Task: estimate the PBEsol result for cubic TiCoCuZn (space group F-43m).
Answer: unit cell volume 197.8 Å³ and number of atoms in the cell 16

Q: What does PET-OMAD-S (machine-learned potential) give for tetragonal Pt5Au (space group P4/mmm)?
A: The cell volume is 91.84 Å³ and the number of formula units Z is 1.

Task: estimate the r²SCAN+U result for monoclinic AgFeMo2O8 (space group C2/c).
Answer: volume of the conventional unit cell 712.3 Å³ and number of formula units Z 4

Q: What does SG4 give for monoclinic PbSnSTe (space group C2/m)?
A: The unit cell volume is 446.0 Å³, the number of formula units Z is 4 and the volume per atom is 27.87 Å³.

Q: What does PBEsol give for Hf15IrGe16 (space group Cm)?
A: The unit cell volume (64 atoms) is 1140 Å³.

Task: estimate the GAM result for trigonal CaIrAlO6 (space group P-31c).
Answer: unit cell volume (18 atoms) 224.7 Å³

Task: estimate the non-SCC DFTB (tight binding) result for monoclinic silica (space group P21).
Answer: unit cell volume (12 atoms) 166.9 Å³

Task: estimate the r²SCAN+rVV10 result for triclinic C9H6O7Sr (space group P-1).
Answer: volume of the unit cell (46 atoms) 468.3 Å³

Task: estimate the r²SCAN+rVV10 result for BeHI (space group Pna21).
Answer: cell volume (12 atoms) 233.6 Å³

Q: What does PBE give for orthorhombic ordered Ga0.5Al0.5As0.5P0.5 (space group I212121)?
A: The volume of the unit cell (16 atoms) is 357.3 Å³.

Q: What does r2SCAN give for monoclinic La2WMoC3 (space group Cm)?
A: The cell volume V is 231.4 Å³ and the number of atoms in the cell is 14.

Task: estimate the LDA result for cubic Sc3BSn (space group Pm-3m).
Answer: cell volume 94.18 Å³, number of formula units Z 1 and volume per atom 18.84 Å³